With SevenNet-0 (machine-learned potential), we obtain for rhombohedral InAlO₃ [R3c] a unit cell volume (hexagonal axes, 30 atoms) of 316.8 Å³ and a volume per atom of 10.56 Å³.

With PET-OMat-S (machine-learned potential), we obtain for orthorhombic Fe₆Co₂PdPtNi₆ [Fmm2] a unit cell volume of 755.4 Å³ and a number of atoms in the cell of 64.

With rVV10, we obtain for triclinic AuScBrI₃ [P1] a conventional cell volume (Z = 1) of 229.1 Å³ and a volume per atom of 38.18 Å³.

With SevenNet-0 (machine-learned potential), we obtain for monoclinic Ir₂PtPd₂Ni₃Si₄ [Pm] a volume of the unit cell (12 atoms) of 159.3 Å³.

Calculations on monoclinic HfWZr₂Si₄ [Pm] with PET-OMat-S (machine-learned potential) yield a volume of the conventional unit cell of 132.7 Å³ and a number of atoms in the cell of 8.

With r2SCAN meta-GGA, we obtain for LBO (LiB₃O₅) [Pna2₁] a unit cell volume of 319.0 Å³, a number of atoms in the cell of 36 and a volume per atom of 8.860 Å³.

With GGA-PBE, we obtain for tetragonal Zr₂CN [P4/mmm] a conventional cell volume (4 atoms) of 50.56 Å³ and a volume per atom of 12.64 Å³.

Calculations on CuMgO2 [Pmma] with r²SCAN+U yield a unit-cell volume of 75.68 Å³ and a number of atoms in the cell of 8.

With GGA-PBEsol, we obtain for tetragonal Ba₂Ag₄InSi₃ [P4̄m2] a volume of the unit cell (10 atoms) of 221.6 Å³.

Calculations on paraelectric LiTaO₃ with GGA-PBEsol yield a conventional cell volume (hexagonal axes) of 317.9 Å³ and a number of atoms in the cell of 30.

With HSE06 hybrid DFT, we obtain for orthorhombic Be₂ThB₂O₇ [Pmn2₁] a unit-cell volume of 199.9 Å³, a number of atoms in the cell of 24 and a volume per atom of 8.330 Å³.

With PET-OMat-S (machine-learned potential), we obtain for Sc3GaO6 [R3] a unit cell volume (hexagonal axes) of 344.8 Å³ and a number of formula units Z of 3.

With r2SCAN meta-GGA, we obtain for orthorhombic Pd₃GeSe [Pmc2₁] a unit cell volume of 182.3 Å³, a number of atoms in the cell of 10 and a volume per atom of 18.23 Å³.

With r²SCAN+rVV10, we obtain for orthorhombic Sc₂Sn₃N₄ [Pmm2] a volume of the unit cell of 1572 Å³ and a number of atoms in the cell of 72.

With r2SCAN meta-GGA, we obtain for cubic WTc₂Si [Fm3̄m] a cell volume V of 223.7 Å³ and a number of formula units Z of 4.

With MACE-MPA-0 (machine-learned potential), we obtain for Ti2CrGa2 [P4/mbm] a unit cell volume (10 atoms) of 158.2 Å³ and a volume per atom of 15.82 Å³.

With r2SCAN meta-GGA, we obtain for monoclinic Zn₂MoO₅ [P2₁/m] a cell volume V of 217.4 Å³ and a number of atoms in the cell of 16.

With PBE+D3(BJ), we obtain for hexagonal SrAgAs [P6₃/mmc] a unit cell volume of 145.3 Å³ and a number of formula units Z of 2.

Calculations on orthorhombic UFe₂SiC [Cmcm] with r2SCAN meta-GGA yield a cell volume of 272.4 Å³, a number of atoms in the cell of 20 and a volume per atom of 13.62 Å³.

Calculations on cubic MgSc₃S₄ [Pm3̄m] with r2SCAN meta-GGA yield a unit cell volume of 141.8 Å³, a number of atoms in the cell of 8 and a volume per atom of 17.72 Å³.

Calculations on Lu2YAlO6 [R-3] with PET-MAD-S 1.6+D3(BJ) (machine-learned potential) yield a unit-cell volume (hexagonal axes) of 367.0 Å³ and a number of atoms in the cell of 30.

Calculations on tetragonal Sb₄AlNAs₄ [I4̄] with HSE06 hybrid DFT yield a cell volume V (Z = 2) of 489.1 Å³.

With rev-vdW-DF2, we obtain for rhombohedral C [R3̄m] a cell volume V (hexagonal axes, 12 atoms) of 108.2 Å³.

With PET-MAD-S 1.6+D3(BJ) (machine-learned potential), we obtain for cubic Kr [Fm3̄m] a unit-cell volume (4 atoms) of 188.5 Å³ and a volume per atom of 47.13 Å³.